O2 Se1 (Ama2, no. 40)
functional: the RPA on formation and cohesion (on PBEsol's orbitals)
formation energy in the random phase approximation: -0.71 eV/atom
RPA cohesive energy: 3.08 eV/atom
lab value: O2 Se1 (tetragonal, P42/mbc): formation enthalpy -225.4 kJ/mol (298.15 K)

half-Heusler LiInSn
functional: the RPA on formation and cohesion (on PBEsol's orbitals)
remark: from fcc In and white Sn
formation energy in the random phase approximation: -0.27 eV/atom

Pd2AgGa (P4/mmm)
functional: the RPA on formation and cohesion (on PBEsol's orbitals)
formation energy in the random phase approximation: -0.49 eV/atom
RPA cohesive energy: 3.59 eV/atom

Al3 Pt1 (Pnma, no. 62)
functional: the RPA on formation and cohesion (on PBEsol's orbitals)
formation energy in the random phase approximation: -0.69 eV/atom

Cu3AsS4 (I-42m)
functional: the RPA on formation and cohesion (on PBEsol's orbitals)
formation energy in the random phase approximation: -0.26 eV/atom
RPA cohesive energy: 3.17 eV/atom
lab value: Cu3AsS4 (phase not stated): formation enthalpy -172.2 kJ/mol (298 K, EMF)

As1 C1 Zr2 (P63/mmc, no. 194)
functional: the RPA on formation and cohesion (on PBEsol's orbitals)
remark: from hcp Zr and grey As
formation energy in the random phase approximation: -1.12 eV/atom